{"formula": "CaBi2O4", "sg": "C2/c", "case": "(110) surface, ending in Bi over CaO3, from the bulk band edges", "xc": "HSE06", "VBM depth below vacuum [eV]": 5.37}